DFT results

formula & symmetry & functional & remark & magnetic moment [μB/atom] \\
\hline
EuUO$_3$ & #62 & r2SCAN+U & - & 1.80 \\
LiEuGdTe$_3$ & #12 & r2SCAN+rVV10 & - & 0.00 \\
Y$_3$NiIn$_3$Sn$_2$ & #189 & r²SCAN & - & 0.00 \\
Ga$_{2}$Mn$_{2}$Y & I4/mmm & BEEF-vdW & not the ground state & 1.02 \\